RuTaN₂ [P6̄]; MACE-MPA-0 (machine-learned potential); volume of the conventional unit cell 130.1 Å³; number of formula units Z 3
Nb₂ScLuO₈ [Cm]; MACE-MPA-0 (machine-learned potential); unit cell volume 354.1 Å³; number of formula units Z 2; volume per atom 14.75 Å³
AlO(NO3) [P21]; r2SCAN meta-GGA; cell volume 549.7 Å³; number of atoms in the cell 36
orthorhombic tridymite (SiO₂) [C222₁]; DFT (PBEsol); volume of the unit cell 369.5 Å³; number of formula units Z 8